[r2SCAN+rVV10] W7MoSe16 in #187: ΔE_hull = 0.0 meV per atom, E_coh per atom = 5.13 eV per atom, mass per unit volume = 8.86 g/cc, formation energy with SOC = -0.611 eV per atom
[DFT (r2SCAN)] Cs2CrTe3O12 in #166: ΔE_hull = 0.0 meV per atom, E_coh per atom = 4.03 eV per atom, mass per unit volume = 5.74 g/cc, formation energy with SOC = -1.476 eV per atom
[r2SCAN+U] KCoSbF6 in #143: ΔE_hull = 77 meV per atom, mass per unit volume = 4.14 g/cc, formation energy with SOC = -2.542 eV per atom
[r2SCAN+rVV10] Sr2Ca2SbAsO in I4mm: ΔE_hull = 8 meV per atom, E_coh per atom = 4.39 eV per atom, mass per unit volume = 4.29 g/cc, formation energy with SOC = -1.960 eV per atom